DFT results

Calculations on AgHgSBr (Pmma) with r²SCAN+rVV10 shifted to the HSE06 gap yield a n∞ of 2.32, a clamped-ion dielectric permittivity ε(∞) of 5.38, a refractive index at 589 nm of 2.46, an optical birefringence (λ → ∞) of 0.106, a birefringence at 589 nm of 0.125 and a lowest photon energy with direct absorption coefficient α_dir ≥ 1 μm⁻¹ of 2.71 eV.
Calculations on columbite-type MgNb₂O₆ with r²SCAN shifted to the HSE06 gap yield a n∞ of 2.14, a clamped-ion dielectric permittivity ε(∞) of 4.59, a refractive index at 589 nm of 2.20, an optical birefringence (λ → ∞) of 0.104, a birefringence at 589 nm of 0.113 and an Abbe coefficient of 29.
Calculations on Zr₃Pt₃As₄ (I-43d) with r²SCAN shifted to the HSE06 gap yield a n∞ of 4.54, a clamped-ion dielectric permittivity ε(∞) of 20.6, a refractive index at 589 nm of 6.13, a lowest photon energy with direct absorption coefficient α_dir ≥ 1 μm⁻¹ of 1.73 eV, a calculated absorption onset energy minus bandgap of 0.14 eV and a lowest photon energy with direct absorption coefficient α_dir ≥ 10 μm⁻¹ of 1.83 eV.
Calculations on BaPuTiO₆ (P-31c) with r²SCAN shifted to the HSE06 gap yield a n∞ of 2.09, a clamped-ion dielectric permittivity ε(∞) of 4.35, a refractive index at 589 nm of 2.18, an optical birefringence (λ → ∞) of 0.251, a birefringence at 589 nm of 0.318 and a lowest photon energy with direct absorption coefficient α_dir ≥ 1 μm⁻¹ of 2.63 eV.
With r²SCAN+rVV10 shifted to the HSE06 gap, we obtain for C₈H₁₂CdN₆S₄ (P2₁/c) a n∞ of 1.83, a clamped-ion dielectric permittivity ε(∞) of 3.36, a refractive index at 589 nm of 1.88, an optical birefringence (λ → ∞) of 0.235, a birefringence at 589 nm of 0.262 and an Abbe coefficient of 27.
With r²SCAN+U shifted to the HSE06 gap, we obtain for RbSn₂MoF₈ (P-1) a n∞ of 1.70, a clamped-ion dielectric permittivity ε(∞) of 2.90, a refractive index at 589 nm of 1.74, an optical birefringence (λ → ∞) of 0.082, a birefringence at 589 nm of 0.095 and an Abbe coefficient of 24.
With r²SCAN+rVV10 shifted to the HSE06 gap, we obtain for C₁₆H₁₃N₃S₂ (P2₁) a n∞ of 1.90, a clamped-ion dielectric permittivity ε(∞) of 3.59, a refractive index at 589 nm of 1.96, an optical birefringence (λ → ∞) of 0.396, a birefringence at 589 nm of 0.455 and an Abbe coefficient of 19.
With r²SCAN shifted to the HSE06 gap, we obtain for Cs₂CaRuH₆ (P-3m1) a n∞ of 1.82, a clamped-ion dielectric permittivity ε(∞) of 3.31, a refractive index at 589 nm of 1.89, an optical birefringence (λ → ∞) of 0.113, a birefringence at 589 nm of 0.137 and a lowest photon energy with direct absorption coefficient α_dir ≥ 1 μm⁻¹ of 3.10 eV.
With r²SCAN+U shifted to the HSE06 gap, we obtain for Ti₃O₅ (C2/m) a n∞ of 2.47, a clamped-ion dielectric permittivity ε(∞) of 6.11, a refractive index at 589 nm of 3.03, an optical birefringence (λ → ∞) of 0.290, a birefringence at 589 nm of 1.329 and a lowest photon energy with direct absorption coefficient α_dir ≥ 1 μm⁻¹ of 1.57 eV. In experiments on it, the refractive index is 2.32 (at 589 nm, greatest principal value).
With r²SCAN+rVV10 shifted to the HSE06 gap, we obtain for Tl₂Ca₃Cl₈ (C2/m) a n∞ of 1.73, a clamped-ion dielectric permittivity ε(∞) of 3.01, a refractive index at 589 nm of 1.77, an optical birefringence (λ → ∞) of 0.017, a birefringence at 589 nm of 0.019 and an Abbe coefficient of 32.
With r²SCAN shifted to the HSE06 gap, we obtain for CdGaSbO₅ (C2/c) a n∞ of 1.90, a clamped-ion dielectric permittivity ε(∞) of 3.60, a refractive index at 589 nm of 1.94, an optical birefringence (λ → ∞) of 0.043, a birefringence at 589 nm of 0.042 and an Abbe coefficient of 32.
Calculations on Fr2PaI6 (Fm-3m) with r²SCAN+rVV10 shifted to the HSE06 gap yield a n∞ of 1.88, a clamped-ion dielectric permittivity ε(∞) of 3.54, a refractive index at 589 nm of 1.92, an Abbe coefficient of 29, a lowest photon energy with direct absorption coefficient α_dir ≥ 1 μm⁻¹ of 4.20 eV and a calculated absorption onset energy minus bandgap of 0.99 eV.